Computed values

We ran r²SCAN+rVV10 on triclinic PbBr4 [No. 2] and found that its unit cell volume (10 atoms) is 331.0 Å³.

We ran DFT-r2SCAN on antiperovskite Ti3AlC and found that its unit cell volume (5 atoms) is 72.36 Å³ and its volume per atom is 14.47 Å³.

When tetragonal NaAg2PS4 [No. 121] is calculated with MACE-MPA-0+D3(BJ) (machine-learned potential) (remark: doubtful: it relaxed to a cell whose proportions differ from the given one's by over 8%), the unit cell volume (16 atoms) is 343.7 Å³.

We ran HSE06+D3 on monoclinic C3H5ClN2O [No. 14] and found that its unit cell volume (Z = 4) is 506.4 Å³ and its volume per atom is 10.55 Å³.

When triclinic Ag2GaBTeSe3 [No. 1] is calculated with DFT-PBEsol, the unit cell volume (Z = 1) is 179.1 Å³.

When Cu2TlTe2 [I4/mmm] is calculated with MACE-MPA-0 (machine-learned potential), the unit cell volume is 256.3 Å³, the number of atoms in the cell is 10 and the volume per atom is 25.63 Å³.

We ran r²SCAN+rVV10 on 1T-SnSeS and found that its unit cell volume is 74.01 Å³, its number of atoms in the cell is 3 and its volume per atom is 24.67 Å³.

We ran rev-vdW-DF2 on BaIBr [P3m1] and found that its unit cell volume (Z = 1) is 135.9 Å³ and its volume per atom is 45.29 Å³.

We ran PET-OMat-S (machine-learned potential) on wurtzite HgTe [P63mc] and found that its unit cell volume (Z = 2) is 148.1 Å³.

We ran r²SCAN+D4 on rhombohedral Si(SO4)2 [No. 167] and found that its unit cell volume (hexagonal axes) is 743.2 Å³ and its number of atoms in the cell is 66.

When tetragonal MoMn4 [No. 87] is calculated with DFT-PBEsol, the unit cell volume (Z = 2) is 116.4 Å³.

We ran DFT-PBEsol on cubic Sr3Ag [No. 221] and found that its unit cell volume (4 atoms) is 152.2 Å³.

We ran r²SCAN+rVV10 on rhombohedral Bi8Se3 [No. 166] and found that its unit cell volume (hexagonal axes, 33 atoms) is 1067 Å³ and its volume per atom is 32.34 Å³.

When orthorhombic SrCu2O3 [No. 65] is calculated with DFT-PBEsol, the unit cell volume (12 atoms) is 156.1 Å³.

We ran DFT-HSE06 on LaFeCo2 [C2/m] (remark: doubtful) and found that its unit cell volume is 160.9 Å³, its number of formula units Z is 2 and its volume per atom is 20.11 Å³.

When triclinic AgZn2PuO6 [No. 1] is calculated with r²SCAN+U, the unit cell volume (10 atoms) is 131.9 Å³.

When triclinic Ag5Cl7 [No. 1] is calculated with DFT-HSE06, the unit cell volume (12 atoms) is 304.3 Å³ and the volume per atom is 25.36 Å³.

We ran rVV10 on orthorhombic Ag2TeO3 [No. 28] and found that its unit cell volume is 193.8 Å³ and its number of formula units Z is 2.

When YHTe [P-6m2] is calculated with DFT-PBE, the unit cell volume is 58.68 Å³ and the number of atoms in the cell is 3.

We ran DFT-r2SCAN on cristobalite-type BAsO4 and found that its unit cell volume (Z = 2) is 137.9 Å³ and its volume per atom is 11.49 Å³.

When hexagonal ZrGa2 [No. 191] is calculated with AM05, the unit cell volume is 51.69 Å³ and the number of formula units Z is 1.

When cubic SnMg [No. 225] is calculated with SCAN, the unit cell volume (Z = 4) is 206.3 Å³.

We ran DFT-r2SCAN on tetragonal Ba4Zr3Te10 [No. 139] and found that its unit cell volume (34 atoms) is 1272 Å³.

We ran BLYP on trigonal SrRhO6I [No. 149] and found that its unit cell volume (9 atoms) is 141.2 Å³.

We ran r²SCAN+D4 on rhombohedral AgNOF6 [No. 146] and found that its unit cell volume (hexagonal axes, Z = 3) is 347.2 Å³.

We ran DFT-PBEsol on tetragonal Pb2TiSnO6 [No. 99] and found that its unit cell volume (Z = 1) is 130.3 Å³ and its volume per atom is 13.03 Å³.

When cubic MgIrAgIn [No. 215] is calculated with DFT-r2SCAN, the unit cell volume is 273.4 Å³ and the number of formula units Z is 4.

We ran r²SCAN+rVV10+SOC on orthorhombic Cu3Au5In [No. 44] and found that its unit cell volume is 282.2 Å³, its number of formula units Z is 2 and its volume per atom is 15.68 Å³.

When trigonal Cs14Zr7AsF39 [No. 143] is calculated with PBE0, the unit cell volume is 1320 Å³ and the number of atoms in the cell is 61.

When BeSe [P42/mnm] is calculated with revTPSS, the unit cell volume (Z = 4) is 144.6 Å³.

When orthorhombic TlAuS2 [No. 47] is calculated with DFT-HSE06, the unit cell volume (Z = 4) is 423.8 Å³ and the volume per atom is 26.49 Å³.

When orthorhombic Nb5Mo3 [No. 25] is calculated with DFT-PBEsol, the unit cell volume (8 atoms) is 132.5 Å³.